1. SrSn2Sb2As4 in P3m1: r²SCAN unit cell volume 244.3 Å³, number of atoms in the cell 9
2. HgZnSeTe in Cc: HSE06 unit cell volume 462.8 Å³, number of formula units Z 4